Computed values

* sodium chloride, (110) surface, a half-occupied layer of NaCl termination above NaCl: r2SCAN bulk CBM minus lowest unoccupied surface-state energy 0.10 eV, azimuthally averaged tensile surface stress 0.2 N/m
* YMg$_2$AsO$_6$ (R3), R3 order with 54% unlike pairs: RPA@r²SCAN ΔE relative to the R3 ordered structure (100% unlike pairs) -34.70 meV atom⁻¹
* GeO$_5$Se (C2/c): HSE06 calculated minimum direct band gap 4.08 eV
* RuPSe (P2$_1$/c), +2.25% biaxial strain in the (001) plane: PET-OMat-S (machine-learned potential) lowest optical phonon frequency at Γ (imaginary shown as negative) 123.9 cm^-1